Simulation summary

| formula | symmetry | method | remark | bulk/shear modulus ratio | longitudinal wave velocity [km/s] | S-wave velocity VS [km/s] | mean sound velocity vm [km/s] | Debye temperature (ΘD) [K] | minimal lattice thermal conductivity (k_min) [W m-1 K-1] |
|---|---|---|---|---|---|---|---|---|---|
| B2 Ba1 N1 Rh2 | I4/mmm | r2SCAN | metallic, and in good metals electrons carry most of the heat | 3.21 | 5.53 | 2.59 | 2.92 | 367 | 1.1 |
| copper(I) sulfate | C2/c | r2SCAN | - | 2.71 | 3.36 | 1.67 | 1.88 | 238 | 0.68 |
| Ag6Au3In2 | C2/m | r2SCAN | metallic, and in good metals electrons carry most of the heat | 4.49 | 3.38 | 1.40 | 1.58 | 180 | 0.50 |
| C3 Mg1 Zr4 | R-3m | r2SCAN | metallic, and in good metals electrons carry most of the heat | 1.49 | 6.53 | 3.88 | 4.30 | 508 | 1.3 |
| Ba1 Sm2 Te4 | Pnma | r²SCAN+rVV10 | - | 2.04 | 3.33 | 1.81 | 2.02 | 182 | 0.35 |
| Mg3Pd2Cu | Cmmm | r2SCAN | metallic, and in good metals electrons carry most of the heat | 2.94 | 4.68 | 2.26 | 2.54 | 303 | 0.82 |
| La1 O1 P1 | Cmcm | r2SCAN | metallic, and in good metals electrons carry most of the heat | 1.82 | 5.06 | 2.85 | 3.17 | 353 | 0.84 |
| Ge10 Rh4 Y5 | P4/mbm | r2SCAN | metallic, and in good metals electrons carry most of the heat | 2.07 | 5.12 | 2.78 | 3.10 | 346 | 0.83 |
| Fe2 Ni9 Sn1 | P4/mmm | r2SCAN | metallic, and in good metals electrons carry most of the heat | 2.08 | 5.98 | 3.24 | 3.61 | 477 | 1.4 |
| Ag2 Ba1 O2 | I41/amd | r2SCAN | - | 3.15 | 3.70 | 1.75 | 1.97 | 222 | 0.57 |
| ternary skutterudite Ge3Ir2Se3 | R-3 | r2SCAN | - | 1.56 | 5.05 | 2.97 | 3.29 | 361 | 0.83 |
| FeAl2 | Fddd | r2SCAN | - | 1.41 | 7.05 | 4.26 | 4.71 | 595 | 1.6 |